First-principles data

According to r2SCAN+U, CsCaUBr6 (P-31c) has an occupied Br 4p band centre relative to the VBM of -3.28 eV.
At the r2SCAN level, Cu6TaVS8 (P-4m2) shows an occupied S 3p band centre relative to the VBM of -3.71 eV.
At the r2SCAN+rVV10 level, CaPb3I2Br6 (C2/m) shows an occupied Br 4p band centre relative to the VBM of -1.86 eV.
At the r2SCAN+rVV10 level, CsSmMnSe3 (Cmcm) shows an occupied Se 4p band centre relative to the VBM of -1.87 eV.
At the r2SCAN+rVV10 level, GePSe (Pnna) shows an occupied Se 4p band centre relative to the VBM of -2.42 eV.
According to r2SCAN+rVV10, C8H22Br2Si3 (C2/c) has an occupied Br 4p band centre relative to the VBM of -1.94 eV.
At the r2SCAN+rVV10 level, ordered Sb2Se1.5S1.5 (Pmc21) shows an occupied S 3p band centre relative to the VBM of -2.69 eV.
At the r2SCAN+rVV10 level, BaErAgSe3 (Cmcm) shows an occupied Se 4p band centre relative to the VBM of -2.34 eV.